crystal & space group & theory & average volume per atom [Å3/atom] \\
\hline
Cs2PoSe & Pnma & r²SCAN+rVV10 & 43.5 \\
Ta4CrSi3 & I4/mcm & r2SCAN & 15.1 \\